Simulation summary

Task: estimate the MS-PBEl result for TaCr2 (I4_1/amd).
Answer: conventional cell volume (12 atoms) 161.7 Å³